| Formula | Symmetry | System | Theory | Tr(κL)/3 at 300 K (BTE, ML interatomic potential) [W m⁻¹ K⁻¹] | Largest eigenvalue of the κl tensor at 300 K (MLIP + BTE) [W m⁻¹ K⁻¹] | κL along the lowest-κ direction at 300 K (MLIP, BTE) [W m⁻¹ K⁻¹] | Ratio of maximum to minimum directional lattice thermal conductivity at 300 K from the Boltzmann transport equation with a machine learning interatomic potential | Mean phonon thermal conductivity κph at 300 K for isotopically pure material (Boltzmann transport, machine-learned force field) [W m⁻¹ K⁻¹] | Average fractional linewidth Γ/ω at T = 300 K from the phonon BTE with an ML potential [%] |
|---|---|---|---|---|---|---|---|---|---|
| MgIn2P2 | P63/mmc | temperature: 300 | Boltzmann equation in PET-MAD, on a structure that the potential relaxed and DFT didn't | 3.23 | 3.70 | 3.00 | 1.23 | 3.24 | 3.83 |
| Sr6Cu2O9 | Pbam | temperature: 300 | Boltzmann equation in PET-MAD, on a structure that the potential relaxed and DFT didn't | 3.40 | 3.72 | 3.18 | 1.17 | 3.42 | 3.51 |
| TaCu3Po4 | Fmm2 | temperature: 300 | Boltzmann equation in PET-MAD, on a structure that the potential relaxed and DFT didn't | 1.33 | 1.65 | 1.02 | 1.61 | 1.33 | 2.06 |